First-principles data

BaAu2Ga (#59) | DFT-r2SCAN | cell volume per atom: 26 Å³/atom